ordered InSb0.2As0.8 (space group No. 139) / PBEsol / density of states within about 0.2 eV of the Fermi level 0.551 states/eV per atom
Mg2Ni3As (space group No. 166) / r2SCAN / density of states within about 0.2 eV of the Fermi level 0.514 states/eV per atom / Drude plasma energy (mean over directions) 4.977 eV / Drude plasma energy (in the basal plane) 3.522 eV / Drude plasma energy (along c) 7.035 eV / resistivity times mean free path, ρλ (mean over directions) 11.04 10⁻¹⁶ Ω m² / resistivity times mean free path, ρλ (in the basal plane) 18.45 10⁻¹⁶ Ω m²
Ti2PSe2, freestanding sheet, parallel-stacked bilayer, Se on top of Ti / TM / density of states within about 0.2 eV of the Fermi level 0.395 states/eV per atom
CrCo2Zn3 (space group No. 65) / PBEsol / density of states within about 0.2 eV of the Fermi level 0.997 states/eV per atom / spin polarisation near the Fermi level -30.34 % / largest spin moment on one atom 2.401 μB